Compound & Space group & Method & Largest static d for like polarisations [pm/V] & Powder-averaged static d [pm/V] \\
\hline
monoclinic Bi$_4$Ti$_3$O$_{12}$ & Cc & r2SCAN, static, by perturbation theory & 16.16 & 7.74 \\